Calculated properties

Crystal & Space group & Case & Functional & Remark & Result \\
\hline
spinel silicon nitride & - & phosphorus dopant on a silicon site (P_Si), 8a (0.12, 0.12, 0.12), allowed μi giving the lowest defect ΔHf & r2SCAN with HSE06 band edges & - & E_f(q = +1, EF = E_VBM) -1.67 eV; E_f(q = -1, EF = E_VBM) 7.01 eV \\
RbKPuCl6 & Cc & - & r2SCAN+U & - & E_above_hull 5 meV/atom; ρ 3.47 g/cm^3 \\
trigonal GaAl₃N₂As₂ & P3m1 & - & RPA@r2SCAN & - & formation energy per atom -0.5 eV per atom \\
cubic In₃AlSb₄ & P4̄3m & oxygen dopant on an antimony site (O_Sb), growth conditions most conducive to defect formation & r2SCAN+rVV10 with HSE06 band edges & - & defect formation enthalpy with the Fermi energy at midgap 3.96 eV \\
hexagonal KNbSe₂ & P6₃/mmc & - & phonons at Γ and the response to a field (r2SCAN+rVV10) & - & zero-frequency dielectric constant ε(0) given to AMSET 12.3; effective phonon energy for polar optical scattering 24 meV \\
triclinic Na₄P₄O₁₂·4H₂O & - & holes in the valence band & r2SCAN + spin-orbit coupling & The holes are so heavy that they may hop rather than move in bands, which the calculation assumes & Seebeck coefficient α for a doping density of 1e+18/cm³ at 300 K 733 μV/K; Seebeck coefficient α for a doping density of 1e+19/cm³ at 300 K 535 μV/K; Seebeck coefficient α for a doping density of 1e+20/cm³ at 300 K 336 μV/K; Seebeck coefficient α for a doping density of 1e+21/cm³ at 300 K 141 μV/K \\
orthorhombic SrCaPtAu & Amm2 & - & r2SCAN meta-GGA & - & ε″ (interband, 3 eV) 10; ε″ (interband, 5 eV) 4.7 \\
triclinic BaSr₂Ge₃O₉ & P1̄ & 300 K & r2SCAN meta-GGA & - & median free path ℓ of the phonons that carry heat 20 nm; median velocity of the phonons responsible for heat conduction 2.3 km/s; median τph (heat carriers) 8.1 ps \\
tetragonal CuMg₂GaSe₄ & I4̄2m & selenium-site vacancy (V_Se), growth conditions most conducive to defect formation & r2SCAN with HSE06 band edges & - & defect formation enthalpy with the Fermi energy at midgap 2.46 eV \\
Ag2PbSe2O8 & R-3m & - & MACE-MPA-0 (machine-learned potential) & - & volume per atom 15 Å3/atom \\
cubic Mn₃GeC & Pm3̄m & NM calculation & r2SCAN meta-GGA & - & ρ 7.89 g/cm^3; cohesive energy per atom 3.92 eV per atom; DOS(EF) 1.704 per eV per atom \\
rhombohedral C₄Cl₃CoO₄Ge & R3 & under 2 GPa pressure & SevenNet-l3i5+D3(BJ) (machine-learned potential) & without LO-TO splitting & highest-frequency Γ mode without LO–TO splitting 2113 cm⁻¹ \\
rhombohedral lanthanum aluminate & - & pair made of a calcium dopant on a lanthanum site and a lanthanum-site vacancy (Ca_La–V_La) & HSE06 hybrid DFT & the host may rearrange around Ca_La–v_La(0) & association energy ((Ca_La–V_La)⁰ from Ca_La⁰ + V_La⁰, energy cost of separating the pair) 1.25 eV \\
cubic Sc2O3 & Ia-3 & interstitial Si & r2SCAN with HSE06 band edges & - & zero-phonon line for hole capture in charge state 0 3.97 eV; lattice relaxation energy for hole capture by the 0 charge state 0.90 eV; mean phonon energy of the q → q + 1 hole-capture transition with q = 0 71 meV; S (Huang–Rhys, lower bound) for h⁺ capture at q = 0 12.7; classical barrier ΔEb for non-radiative hole capture in the 0 charge state 2.62 eV; emission maximum assuming radiative hole capture by a center of charge 0 3.07 eV \\
orthorhombic AlCrS₃ & Cmc2₁ & 600 K & r2SCAN+rVV10 & - & lattice thermal conductivity along the a axis 17 W/(m K); lattice thermal conductivity κl in the b direction 1.1 W/(m K); κL,c 12 W/(m K) \\
tetragonal Np₂AuSb₄ & P4̄m2 & - & r2SCAN+rVV10 & - & ωp 3.13 eV; rms electron group velocity at EF 4.08 ×10⁵ m/s; ρ·λ 22.8 ×10⁻¹⁶ Ω m²; lowest Drude plasma frequency 1.84 eV; highest plasma frequency ωp in any direction 3.60 eV; ρλ product along the best axis 17.6 ×10⁻¹⁶ Ω m² \\
Pb3(AsO4)2 & R-3m & - & r2SCAN meta-GGA & has imaginary modes; without LO-TO splitting & highest-frequency Γ mode without LO–TO splitting 839 cm⁻¹ \\
trigonal Cs₃RbNa₂Sb₂ & P3m1 & - & SG4 & - & formation energy per atom -0.4 eV per atom \\
monoclinic Na₃Li₂UO₆ & C2/m & - & r2SCAN meta-GGA & - & abs(m_spin) on O (SOC) 0.12 Bohr magnetons; net spin magnetisation including spin-orbit coupling 0.85 μB per formula unit \\
Ti5Mo3C2N2 & C2 & - & PET-MAD-S 1.6 (machine-learned potential) & - & volume per atom 13 Å3/atom \\
orthorhombic Ca₂Mg₅Ag₃ & Cmc2₁ & - & r2SCAN meta-GGA & - & D(EF) 0.49 per eV per atom \\
Ag₂Sn & - & (100) slab, ~7 Å thick & DFT (PBEsol) & - & electronic DOS in a window of about ±0.2 eV centered on the Fermi energy 0.388 states/eV per atom \\
tetragonal Rb₂KTeH & P4/mmm & arsenic dopant on a tellurium site (As_Te), 1 out of 8 & MS0 & doubtful: differences from other cells or methods may come from unequal k-meshes, smearings or other settings & largest atomic spin magnetic moment 0.331 Bohr magnetons \\
rhombohedral CuBi₂PbO₆ & R3 & - & MACE-MPA-0 (machine-learned potential) & without LO-TO splitting & highest-frequency Γ mode without LO–TO splitting 477 cm⁻¹ \\